Hf3WO8 (Amm2) | PET-OMat-S (machine-learned potential) | unit cell volume 264.3 Å³ | number of atoms in the cell 24 | volume per atom 11.01 Å³
Ag16GaAl15Te8Se24 (P1) | HSEsol | unit cell volume 1622 Å³ | number of formula units Z 1